Simulation summary

Ag3Ru4Te9Br [P2_1], gap: HSE06, wavelength: 365, period: 100, width: 30, height: 150
functional: r2SCAN+rVV10, with independent particles
refractive index n of the film at 365 nm: 3.51
k_film(365 nm): 2.61